DFT results

| crystal | symmetry | functional | remark | result |
|---|---|---|---|---|
| amorphous Hf0.54La0.46O1.77 | - | r²SCAN+rVV10 | a learned potential made the glass; this method failed its lab check; its conductivities tend to be low | AF thermal conductivity at 600 K 0.854 W m⁻¹ K⁻¹ |
| In2Se5 | Cc | r²SCAN+rVV10 | - | cell volume per atom 27.7 Å^3/atom |
| monoclinic Tl2CeUS4 | P2/m | r²SCAN+rVV10 | - | average Bader volume of Tl 30.8 Å^3; average Bader volume of Ce 20.5 Å^3; average Bader volume of U 21.3 Å^3; average Bader volume of S 29.4 Å^3 |
| hexagonal BaAl(BO3)F2 (barium aluminum borate difluoride) | P-62c | DFT (r2SCAN) | - | no 1.647; refractive index for polarisation parallel to the c-axis 1.608 |
| tetragonal GdSeF | P4/nmm | DFT (r2SCAN) | - | mean Bader effective charge QB of Gd 2.04 e; mean Bader effective charge QB of Se -1.19 e; mean Bader effective charge QB of F -0.84 e |
| rhombohedral MgMnSe2 | R3m | r²SCAN with spin–orbit coupling | - | magnetocrystalline anisotropy K 0.051 MJ/m³ |
| orthorhombic BiIn2WO8 | Cmmm | DFT (r2SCAN) | metallic, and in good metals electrons carry most of the heat | ratio of bulk to shear moduli (K/G) 2.33; longitudinal elastic wave velocity (vl) 5.77 km/s; shear wave velocity 3.02 km/s; Debye velocity 3.37 km/s; TD 427 K; κL,min 1.2 W m⁻¹ K⁻¹ |
| RhCu2 | P-3m1 | DFT (r2SCAN) | - | unscreened free-carrier plasma energy ħω_p 6.32 eV; minimum unscreened plasma energy over polarizations 5.51 eV; lowest volume plasmon energy Ep 9.92 eV; plasmonic quality factor −ε1/ε2 at 633 nm 0.76; solar absorptance of an opaque sample 27 %; luminous transmittance T_lum for a 10 nm thin film 22 % |
| hexagonal Sc3GaO | P6_3/mmc | DFT (r2SCAN) | doubtful: the average over energy may be far from the value at the Fermi level itself, and can even change the other way | near-Fermi-level density of states (DOS, window half-width ≈ 0.2 eV) 1.003 states/eV per atom |
| monoclinic Pd4Sn3Si | Pm | DFT (r2SCAN) | - | 3p-projected electron count per Si site in the occupied bands 2.6; band center ε_3p − EF of occupied Si states -3.95 eV |
| rocksalt burnt lime | - | a fit to the RPA's screening (on r²SCAN's bands) | - | reciprocal screening length 1.44 Å⁻¹ |
| rhombohedral SnSi3 | R-3m | MACE-MPA-0 (machine-learned potential) | - | lowest optical phonon frequency at Γ (imaginary shown as negative) 51.42 cm⁻¹ |